Simulation summary

| crystal | symmetry | functional | result |
|---|---|---|---|
| CaCuF6 | R-3m, no. 166 | r²SCAN | absorptive part of the interband relative permittivity at 3 eV 3.4; absorptive part of the interband relative permittivity at 5 eV 1.3 |
| Pd8Ga2As | C2/m | r²SCAN | absorptive part of the interband relative permittivity at 0.5 eV 90; absorptive part of the interband relative permittivity at 0.75 eV 50; absorptive part of the interband relative permittivity at 1 eV 31; absorptive part of the interband relative permittivity at 1.25 eV 26; absorptive part of the interband relative permittivity at 1.5 eV 23; absorptive part of the interband relative permittivity at 2 eV 18 |